Computed values

According to rev-vdW-DF2, PdNaCsI2Br4 (I-4m2) has a cell volume (Z = 2) of 612.2 Å³.

According to SevenNet-0 (machine-learned potential), MgScB4 (magnesium scandium boride) (Pmmm) has a cell volume (Z = 1) of 59.20 Å³.

According to DFT-PBEsol, ZnO (zinc oxide) (F-43m) has a cell volume of 94.74 Å³ and a number of formula units Z of 4.

According to rVV10, PbI2 (lead iodide) (P3m1) has a cell volume (Z = 15) of 1925 Å³ and a volume per atom of 42.78 Å³.

At the DFT-r2SCAN level, FrCsAt2 (P4/mmm) shows a cell volume (Z = 1) of 215.7 Å³.

According to DFT-r2SCAN, the Mg-Ni-Sn compound Mg12Ni2Sn3 (I4/mmm) has a cell volume (34 atoms) of 705.5 Å³.

At the SevenNet-l3i5+D3(BJ) (machine-learned potential) level, C10H5F5Fe (P21/m) shows a cell volume (Z = 2) of 424.7 Å³.

At the DFT-r2SCAN level, Mg3AlGaSe6 (magnesium aluminum gallium selenide) (R3m) shows a cell volume (hexagonal axes) of 808.5 Å³, a number of atoms in the cell of 33 and a volume per atom of 24.50 Å³.

According to MACE-MPA-0 (machine-learned potential), ZnMgGeO4 (C2/m) has a cell volume (Z = 4) of 323.5 Å³ and a volume per atom of 11.55 Å³.

According to DFT-PBEsol, Be3Zn2S5 (beryllium zinc sulfide) (R3m) has a cell volume (hexagonal axes, Z = 3) of 484.9 Å³ and a volume per atom of 16.16 Å³.

At the DFT-PBE level, Ga3ScB4O12 (R32) shows a cell volume (hexagonal axes) of 580.0 Å³ and a number of atoms in the cell of 60.

According to DFT-PBE, Sn2Cs2Cl3Br3 (P-4m2) has a cell volume of 383.7 Å³ and a number of formula units Z of 1.

At the DFT-PBEsol level, LaAu2Sn (R-3m) shows a cell volume (hexagonal axes) of 272.5 Å³ and a number of formula units Z of 3.

At the PET-OMat-S (machine-learned potential) level, PuGe3 (plutonium germanide) (Pm-3m) (remark: not the ground state) shows a cell volume of 71.22 Å³ and a number of atoms in the cell of 4.

According to PET-OMat-S (machine-learned potential), the Ni-Au-Pd-In compound NiAuPd3In (P-6m2) has a cell volume of 96.22 Å³ and a number of formula units Z of 1.

At the DFT-PBEsol level, Heusler SnCo2Mn shows a cell volume (16 atoms) of 205.4 Å³.

According to optB86b-vdW, CrVNb4C2N4 (Cm) has a cell volume (Z = 2) of 248.4 Å³.

At the DFT-r2SCAN level, PbRhO3 (Cmcm) shows a cell volume of 246.2 Å³, a number of formula units Z of 4 and a volume per atom of 12.31 Å³.

According to SevenNet-l3i5 (machine-learned potential), RuSr2O2S2 (Imm2) has a cell volume (Z = 2) of 258.4 Å³ and a volume per atom of 18.46 Å³.

According to SevenNet-0 (machine-learned potential), Ga3LuSiGe3O14 (C2/m) has a cell volume of 442.5 Å³, a number of atoms in the cell of 44 and a volume per atom of 10.06 Å³.

According to PBE+D3(BJ), ordered Hf0.75Zr0.25Se0.25S0.75Te (Cm) has a cell volume (24 atoms) of 619.0 Å³ and a volume per atom of 25.79 Å³.

At the DFT-r2SCAN level, ZrTi2CuN (zirconium titanium copper nitride) (Cmcm) shows a cell volume (Z = 4) of 283.4 Å³ and a volume per atom of 14.17 Å³.

At the TM level, Mo2TiCN2 (I4mm) shows a cell volume (12 atoms) of 122.6 Å³.

According to DFT-r2SCAN, the Co-Al compound Co3Al (P4/mmm) has a cell volume (Z = 1) of 45.56 Å³ and a volume per atom of 11.39 Å³.